Simulation summary

compound; symmetry; case; functional; remark; workfunction [eV]; measured
Sr2YbReO6; Fm-3m; (110) surface, ending in 2 O over Sr2YbReO2; r2SCAN meta-GGA; -; 3.28; -
Hf₂GaN(0001) slab; R3̄m; terminated by Ga over Hf; r2SCAN meta-GGA; -; 4.29; -
ordered Hf₀.₅Ti₀.₅As(101̄1) slab; P6₃mc; terminated by Hf over As; r2SCAN meta-GGA; -; 3.47; -
La4ThSb5; I4/m; (001) surface; DFT (PBEsol); -; 3.64; -
AgCu₂(110) slab; I4/mmm; 9.6 Å thick film; r2SCAN meta-GGA; -; 4.33; -
Ti₅Si₃(101) slab; I4/mcm; terminated by Si over Ti; r2SCAN meta-GGA; -; 4.27; Ti5Si3 (P63/mcm): work function 3.71 eV
Cu6Zn5Ge; P2/m; (001) surface, 12.7 Å film; DFT-LDA; -; 4.97; -
AlReO₄(010) slab; Cmmm; -; r2SCAN meta-GGA; -; 6.15; -
YFe4Sn6; -; (001) film, about 9 Å thick (on the ordered crystal's own axes), with Si for the outermost Sn; AM05; -; 4.75; -
Fe₂PtNi(112̄0) slab; R3̄m; 3.9 Å thick film; HSE12s; doubtful; 4.40; -
NbCrN; P4/nmm; (110) surface, 10.6 Å film; optB88-vdW; -; 3.72; -
Fe3O4; Imma; (110) surface, ending in Fe2O4 over Fe; r2SCAN meta-GGA; -; 4.84; Fe3O4 (magnetite, Fd-3m): work function 5.2 eV (approximate value)
La₉AlSn₂(100) slab; P4/mmm; terminated by 6 La over La₃AlSn₂; r2SCAN meta-GGA; -; 3.28; -
V₈N(100) slab; P4₂/mnm; -; r2SCAN meta-GGA; -; 4.75; -
PrAuSb2; P4/nmm; (001) surface, ending in 2 Sb over Pr; r2SCAN+rVV10; -; 5.30; -
Y3In5; Cmcm; (001) surface, ending in YIn3 over In; r2SCAN meta-GGA; -; 3.84; -
Hf₄NiGa(102) slab; P4/mcc; -; r2SCAN meta-GGA; -; 3.66; -
Nb₉Ni₄Ge(100) slab; I4/mcm; terminated by a half-occupied layer of NbGe over Nb; r2SCAN meta-GGA; -; 4.00; -
Zr3NbTe8; R-3m; sheet, 1 layer; BEEF-vdW; doubtful; 5.00; -
NdNi₄Cd(311) slab; F4̄3m; terminated by a half-occupied layer of Ni over Cd; r2SCAN meta-GGA; -; 4.05; -
ScTi₂Ru₃(202̄1) slab; P3̄m1; -; r2SCAN meta-GGA; -; 3.40; -
ScTi₂N(110) slab; Cmmm; terminated by Ti over N; r2SCAN meta-GGA; -; 3.11; -
CsCl-type RhBe(111) slab; -; terminated by Rh over Be; r2SCAN meta-GGA; -; 4.36; -
Ti₃In; -; (001) film, film thickness ca. 10 Å, Miller–Bravais indices {10-10} in the hexagonal parent, Al substitution at the outermost In positions; DFT-LDA; -; 4.03; -
HfMn6Sn6; P6/mmm; (10-10) surface, ending in half a plane of Sn over 4 Mn; r2SCAN meta-GGA; -; 4.15; -
Au₂P₃(111) slab; C2/m; terminated by P over P and Au; r2SCAN meta-GGA; -; 5.38; -
Y₃Cu(011) slab; Pnma; -; r2SCAN meta-GGA; -; 3.19; -
A15 Nb₃Ir(321) slab; -; -; r2SCAN+rVV10; -; 3.96; -
fluorite-type PtGa₂(100) slab; Fm3̄m; terminated by Pt over 2 Ga; r2SCAN meta-GGA; -; 4.60; -
HoCoNi₂B₂(041) slab; Cmmm; spin-unpolarized; DFT-LDA; -; 4.21; -
Zr₂Ag(001) slab; I4/mmm; terminated by Ag over Zr; r2SCAN meta-GGA; -; 3.84; -
MnAl2Si; P63/mmc; (0001) surface, ending in Al over MnSi; r2SCAN meta-GGA; -; 3.70; -